Simulation summary

At the r2SCAN level, Ba6PdAg (R-3) shows a formation energy of -0.23 eV/atom. According to r2SCAN, tetragonal O7Ru2Sr3 (I4/mmm) (remark: has imaginary modes; may be too low, without LO-TO splitting) has a highest phonon frequency of 704 cm-1. According to r2SCAN, monoclinic InIr2Y2 (C2/c) has a nearest neighbours (Ir–Ir) of 2.48 Å, a nearest neighbours (Ir–In) of 2.74 Å and a nearest neighbours (Y–Ir) of 2.93 Å. According to r2SCAN, CeAu4Zn2 (I4/mmm) has a formation energy of -0.54 eV/atom.